DFT results

BeIn2GeN4 [Pmn21], (110) surface; r2SCAN+rVV10; surface energy: 1.54 J/m2
NaMg16Zn15HTe31 (010) [Cm]; DFT-r2SCAN; surface energy: 0.30 J/m2
TaMoSi (10-10) [P-62m], 6.0 Å film; PET-OMat-S (machine-learned potential); surface energy: 2.59 J/m2
MnPd15AsS15 [P1], (112) surface; DFT-r2SCAN; surface energy: 0.88 J/m2
CmAs (001) [Fm-3m], 11.6 Å film; DFT-PBEsol; surface energy: 0.78 J/m2
HfOS (hafnium oxysulfide) [P2_13], (111) surface; DFT-r2SCAN; surface energy: 0.90 J/m2
HgGeS (013) [Pmmn]; r2SCAN+rVV10 (remark: perhaps lowered by a distortion); surface energy: 0.30 J/m2
antiperovskite Co3InN (310); DFT-r2SCAN; surface energy: 1.52 J/m2
AgIBr2 (100) [C2/m], 7.4 Å film; DFT-PBEsol; surface energy: 0.08 J/m2
PuOsB4 (010) [Cmmm], 4.7 Å film; CHGNet 0.3.0 (machine-learned potential) (remark: not the ground state); surface energy: 1.47 J/m2
LaAu2Ag2 (101) [I4/mmm], 11.5 Å film; N12; surface energy: 0.98 J/m2
Y4MgIr [F-43m], (110) surface; DFT-r2SCAN; surface energy: 1.15 J/m2
YZrTaN4 (112) [Pnma]; DFT-PBEsol; surface energy: 1.62 J/m2
OsGaAl (111) [Fdd2]; DFT-r2SCAN (remark: may be polar); surface energy: 2.07 J/m2
Cr3Si-type Ti3Hg (321); DFT-r2SCAN; surface energy: 2.00 J/m2
C3S2 [Cmce], (021) surface; r2SCAN+rVV10; surface energy: 0.14 J/m2
CuHPO4 (copper hydrogen phosphate) [R-3], (10-11) surface, Cu-terminated, with HO4 beneath; DFT-r2SCAN; surface energy: 0.52 J/m2
Ta3WN4 (21-30) [P-6m2]; DFT-r2SCAN; surface energy: 2.48 J/m2
Sc4AuGa3 [Pm], (10-1) surface; r2SCAN+rVV10; surface energy: 1.64 J/m2
double perovskite Sr2NdSbO6 (10-1), O-terminated, with O and O beneath; DFT-r2SCAN; surface energy: 1.19 J/m2
KGaSe2 (110) [I-4m2]; r2SCAN+rVV10 (remark: may be polar); surface energy: 0.95 J/m2
CuAgGa4 (101) [P4/mmm], Ga-terminated, with Ga and CuAg beneath; DFT-r2SCAN; surface energy: 0.85 J/m2
AlB2-type manganese diboride (11-22); DFT-r2SCAN; surface energy: 1.90 J/m2
Hf3ZrO [P-1], (100) surface; DFT-r2SCAN; surface energy: 2.18 J/m2
Ta2CrB2 (301) [P4/mbm], no spin; DFT-r2SCAN; surface energy: 3.89 J/m2
CsRb3Lu4O8 [R-3m], (01-15) surface; DFT-r2SCAN; surface energy: 0.68 J/m2
hexagonal lithium peroxide (10-11), terminated by half a plane of Li, with Li and O beneath; DFT-r2SCAN; surface energy: 0.89 J/m2
NiPt3Si4 [P21/m], (012) surface, no spin; DFT-r2SCAN; surface energy: 1.30 J/m2
MgAl2Te4 (001) [I-42m]; r2SCAN+rVV10; surface energy: 0.50 J/m2
CaTaO2N (calcium tantalum oxynitride) [Pmc2_1], (110) surface, O-terminated, with Ta, O and Ca2ON beneath; DFT-r2SCAN; surface energy: 1.66 J/m2
Cs2NdScS4 [P2/c], (121) surface; r2SCAN+rVV10; surface energy: 0.42 J/m2
kyawthuite (bismuth antimonate) [C2/c], (11-1) surface; DFT-r2SCAN; surface energy: 0.82 J/m2